Calculated properties

Within r2SCAN meta-GGA, TbNiIn$_{2}$ (space group No. 63) is found to have a ρ$_{ph}$(300 K) along the best-conducting direction (r2SCAN) of 18.16 μΩ-cm.